Simulation summary

When Cu9Sc5Se12 (Cm) is calculated with r²SCAN+rVV10, the net moment is 0.00 μB/formula unit.
When BaCaTe4 (I422) is calculated with r²SCAN, the total spin moment is 0.00 μB/formula unit.
When K2Sn2BiAs (Pmn21) is calculated with r²SCAN, the magnetic moment per formula unit is 0.00 μB.
We ran r²SCAN+rVV10 on RbNaPaS3 (P21/m) and found that its net moment is 1.00 μB/formula unit.
We ran r²SCAN on LaBiS (P4/nmm) and found that its net magnetic moment is 0.00 μB per formula unit.
When Mg2Zn3Al (P63/mmc) is calculated with r²SCAN, the total magnetic moment is 0.00 μB/formula unit.
We ran HSE on Cu13Co2 (C2/m) (remark: another spin order may be lower) and found that its magnetic moment per formula unit is 3.85 μB.
We ran GGA-PBE on TaVCr2Co2 (Amm2) and found that its net moment is 0.00 μB per formula unit.
When Zr5Cr (Cmmm) is calculated with HSE (remark: another spin order may be lower), the total spin moment is 1.77 μB per formula unit.
When Rb2MnI6 (Fm-3m) is calculated with r²SCAN (remark: other calculations of this phase find no net moment), the magnetic moment is 3.00 μB per formula unit.
When Nb4RuSb4 (I4/m) is calculated with GGA-PBEsol, the magnetic moment is 0.00 μB/formula unit.
When In3GaBr4 (Pmma) is calculated with r²SCAN+rVV10, the total magnetic moment is 0.00 μB per formula unit.
When Lu2Fe12P7 (P-6) is calculated with GGA-PBE (remark: other calculations of this phase find no net moment), the total magnetic moment per formula unit is 0.67 μB.
We ran GGA-PBEsol on Zn2VO4 (C2/m) and found that its magnetic moment per formula unit is 1.00 μB.
When Tl2PbS2 (P-3m1) is calculated with optB86b-vdW, the net moment per formula unit is 0.00 μB.
When PbSn3S4 (Cmc21) is calculated with r²SCAN+rVV10, the magnetic moment per formula unit is 0.00 μB.